Calculated properties

1. Al₂CoCu₂ (I4/mmm): HSE06 unit cell volume 134.0 Å³, number of formula units Z 2